Simulation summary

r2SCAN meta-GGA predicts that PdAg3F6 (P2_1/c, No. 14) has a vibrational contribution to the entropy at 50 K of 59 J/(mol K), a vibrational contribution to the entropy at 100 K of 139 J/(mol K), a vibrational contribution to the entropy at 200 K of 265 J/(mol K), a vibrational contribution to the entropy at 298 K of 352 J/(mol K), a vibrational contribution to the entropy at 600 K of 518 J/(mol K) and a vibrational contribution to the entropy at 1000 K of 643 J/(mol K).
r²SCAN+rVV10 predicts that MnBa3As3 (Cmce, No. 64) has an energy above the convex hull of 65 meV atom⁻¹, an E_coh of 3.94 eV per atom, a density of states at the Fermi level of 0.36 per eV per atom, an unrenormalized Sommerfeld coefficient γ0 of 5.88 mJ/(mol K²) and a ρ of 5.06 g/cc.
PBEsol+DMFT predicts that Al5FeHf (P4/mmm, No. 123) (pressurized to 10 GPa) has an electronic heat capacity coefficient of 7.406 mJ/(mol K²).
r2SCAN meta-GGA gives PdEu2H4 (Pnma, No. 62) a heat capacity at 50 K and constant volume of 45.5 J/(mol K), a heat capacity at 100 K and constant volume of 68.6 J/(mol K), a heat capacity at 200 K and constant volume of 98.0 J/(mol K), a heat capacity at 298 K and constant volume of 117.6 J/(mol K), a heat capacity at 600 K and constant volume of 148.4 J/(mol K) and a heat capacity at 1000 K and constant volume of 163.1 J/(mol K).
r2SCAN meta-GGA predicts that Fe6Si2B (P-62m, No. 189) has an energy above the convex hull of 0.0 meV atom⁻¹, an E_coh of 5.10 eV per atom, a density of states at the Fermi level of 0.36 per eV per atom, an unrenormalized Sommerfeld coefficient γ0 of 7.74 mJ/(mol K²) and a ρ of 6.94 g/cc.
r2SCAN meta-GGA predicts that Cu2GaAlSe2S2 (C2) has a heat capacity at 50 K and constant volume of 54.4 J/(mol K), a heat capacity at 100 K and constant volume of 110.4 J/(mol K), a heat capacity at 200 K and constant volume of 163.2 J/(mol K), a heat capacity at 298 K and constant volume of 180.8 J/(mol K), a heat capacity at 600 K and constant volume of 194.4 J/(mol K) and a heat capacity at 1000 K and constant volume of 197.6 J/(mol K).
PET-OMAD-S (machine-learned potential) gives TaAs (I41md) (at 8 GPa) a wavenumber of the lowest-lying optical phonon at the Brillouin zone centre (negative if imaginary) of 128.4 cm^-1, a directionally averaged linear coefficient of thermal expansion (CTE) at 300 K of 5.968 10⁻⁶/K, a macroscopic Grüneisen parameter at 300 K of 1.631, a heat capacity at 300 K under constant pressure of 46.34 J/(mol K) and an entropy at 298.15 K of 58.56 J/(mol K).
r2SCAN meta-GGA predicts that Al5La4Sr (P4/mmm, No. 123) has an energy above the convex hull of 127 meV atom⁻¹, an E_coh of 3.86 eV per atom, a density of states at the Fermi level of 0.47 per eV per atom, an unrenormalized Sommerfeld coefficient γ0 of 11.1 mJ/(mol K²) and a ρ of 4.56 g/cc.